{"formula": "YFe4P12 (Im-3, filled skutterudite)", "source": "measured", "Sommerfeld coefficient [mJ/(mol K²)]": 27}
{"formula": "UAs (Fm-3m, NaCl type)", "source": "measured", "Sommerfeld coefficient [mJ/(mol K²)]": 53}
{"formula": "YBa2Cu3O7 (ceramic, normal state, from electronic specific heat above Tc up to 300 K)", "source": "measured", "Sommerfeld coefficient [mJ/(mol K²)]": 21}
{"formula": "Pr", "source": "measured", "Sommerfeld coefficient [mJ/(mol K²)]": 24}